Compound, Space group, Theory, Formation energy from the elements [eV per atom]
tetrapotassium hexaniobate (K4Nb6O17), "Pna2_1, no. 33", r2SCAN+D3, -2.8